Computed values

| Compound | Space group | System | Functional | Result |
|---|---|---|---|---|
| triclinic AgAu5In4Sb4 | P-1 | 6 GPa | r²SCAN | DOS within ~0.4 eV of EF 0.342 states/eV per atom |
| orthorhombic BaNi5Ga3 | Pmma | face: (0 1 0) | r²SCAN | surface energy of the most stable (010) termination 0.15 J/m2; electron work function ϕ of the (010) facet in its energetically favoured termination 2.25 eV |